{"formula": "Na2Rb6S9Sb2", "sg": "P-3m1", "xc": "r²SCAN", "computed Kane parameter E_p for the transition across the lowest direct bandgap [eV]": 0.08}
{"formula": "Ag2GeMgS4", "sg": "I-4", "xc": "r²SCAN", "computed Kane parameter E_p for the transition across the lowest direct bandgap [eV]": 1.67, "computed optical absorption edge minus bandgap [eV]": 0.19}
{"formula": "elpasolite Cs2KAlF6", "sg": "Fm-3m", "case": "gap: HSE06, wavelength: 193, thickness: 500", "xc": "r²SCAN", "computed Kane parameter E_p for the transition across the lowest direct bandgap [eV]": 0.00}
{"formula": "Rb2Hg3Sn2F12", "sg": "C2/m", "xc": "r2SCAN+rVV10", "computed Kane parameter E_p for the transition across the lowest direct bandgap [eV]": 3.16}
{"formula": "As5Li11Si6Te22", "sg": "P1", "case": "gap: HSE06, wavelength: 589, thickness: 30", "xc": "r2SCAN+rVV10", "computed Kane parameter E_p for the transition across the lowest direct bandgap [eV]": 0.10}
{"formula": "HHfNO", "sg": "Pnma", "case": "gap: HSE06, wavelength: 589, thickness: 500", "xc": "r2SCAN+D4", "computed Kane parameter E_p for the transition across the lowest direct bandgap [eV]": 0.00}
{"formula": "AgI2", "sg": "C2/m", "xc": "r2SCAN+rVV10", "computed Kane parameter E_p for the transition across the lowest direct bandgap [eV]": 0.04}
{"formula": "ScSCl", "sg": "Pmmn", "xc": "r²SCAN", "computed Kane parameter E_p for the transition across the lowest direct bandgap [eV]": 0.00}
{"formula": "AlInSb2", "sg": "R3m", "xc": "r2SCAN+rVV10", "computed Kane parameter E_p for the transition across the lowest direct bandgap [eV]": 10.05, "computed optical absorption edge minus bandgap [eV]": 0.16}
{"formula": "Ge2Li2Na3S5", "sg": "P-1", "case": "gap: HSE06, wavelength: 589, thickness: 500", "xc": "r²SCAN", "computed Kane parameter E_p for the transition across the lowest direct bandgap [eV]": 1.09}
{"formula": "CaS4SiSn", "sg": "P2_1", "xc": "r2SCAN+rVV10", "computed Kane parameter E_p for the transition across the lowest direct bandgap [eV]": 0.87}
{"formula": "AuCl3Rb", "sg": "C2/m", "xc": "r2SCAN+rVV10", "computed Kane parameter E_p for the transition across the lowest direct bandgap [eV]": 2.91}